Calculated properties

r²SCAN predicts that Zn2RhLi5 [Pbam] has a total magnetic moment of 0.00 μB per formula unit.

r²SCAN predicts that Cu2YBaO5 [P4/mmm] has a total magnetic moment of 0.00 μB per formula unit.

r²SCAN predicts that NbVO4 [I-4m2] (remark: another spin order may be lower) has a total magnetic moment of 1.97 μB per formula unit.

r2SCAN+U+rVV10 predicts that Fe3O7PH [P1] has a total magnetic moment of 0.00 μB per formula unit.

r²SCAN gives BaB3C3 [P-62m] a total magnetic moment of 0.00 μB per formula unit.

r2SCAN+rVV10 predicts that (C2H6)(CH4)(HCl)2(PCl2F) [P-1] has a total magnetic moment of 0.00 μB per formula unit.

rev-vdW-DF2 predicts that SbAs [R-3m] has a total magnetic moment of 0.00 μB per formula unit.

optB86b-vdW gives Rh2CoAl2 [I4/mmm] (remark: another spin order may be lower) a total magnetic moment of 2.30 μB per formula unit.

r²SCAN gives LuAuIn [P-62m] a total magnetic moment of 0.00 μB per formula unit.

r²SCAN gives Hg2Sc6B [P-3m1] a total magnetic moment of 0.71 μB per formula unit.

r²SCAN predicts that Be26HgSe27 [F-43m] has a total magnetic moment of 0.00 μB per formula unit.

GGA-PBEsol predicts that Ni2Co2SiGe [P3m1] has a total magnetic moment of 0.00 μB per formula unit.

r2SCAN-L predicts that L21 AlHfNi2 has a total magnetic moment of 0.00 μB per formula unit.

r2SCAN+rVV10 predicts that Nb3Bi2Te5 [I-43m] has a total magnetic moment of 0.00 μB per formula unit.

RPBE predicts that CsCl-type RhHo (remark: 4f moments left out) has a total magnetic moment of 0.00 μB per formula unit.

r²SCAN predicts that Cu2SrTe2 [Pnma] has a total magnetic moment of 0.00 μB per formula unit.

r²SCAN predicts that Cu3S2 [R32] has a total magnetic moment of 0.84 μB per formula unit.

r2SCAN+rVV10 gives SnNiTe3 [R-3] a total magnetic moment of 0.00 μB per formula unit.

r²SCAN gives Zn7Li9N8 [F-43m] a total magnetic moment of 0.00 μB per formula unit.

HSE gives alpha-GaAsO4 a total magnetic moment of 0.00 μB per formula unit.

r2SCAN+rVV10 gives CeRhSb [Pnma] a total magnetic moment of 0.00 μB per formula unit.

r2SCAN+rVV10 predicts that V2SiTe4 [P-1] has a total magnetic moment of 0.00 μB per formula unit.

GGA-PBE gives NaK2Cs3Te3 [Amm2] a total magnetic moment of 0.00 μB per formula unit.

r2SCANh predicts that K2InH6B [P-1] has a total magnetic moment of 0.00 μB per formula unit.

r2SCAN+rVV10 gives ZrGeTe4 [Cmc2_1] a total magnetic moment of 0.00 μB per formula unit.

r²SCAN gives Cs3TlCl6 [F-43m] a total magnetic moment of 0.00 μB per formula unit.

r²SCAN predicts that VTi2HfSe8 [P2/m] (remark: another spin order may be lower) has a total magnetic moment of 1.30 μB per formula unit.

r2SCAN+U predicts that Fe2Si2O9H4 [P1] has a total magnetic moment of 0.00 μB per formula unit.

GGA-PBEsol gives SbTeSe4 [P2/m] a total magnetic moment of 0.00 μB per formula unit.

HSEsol gives AlBS3 [Cc] a total magnetic moment of 0.00 μB per formula unit.

r²SCAN predicts that WTiF6 [P-1] (remark: the magnetic order is undecided) has a total magnetic moment of 4.0 μB per formula unit.

r²SCAN predicts that InPtMg [P6_3/mmc] has a total magnetic moment of 0.00 μB per formula unit.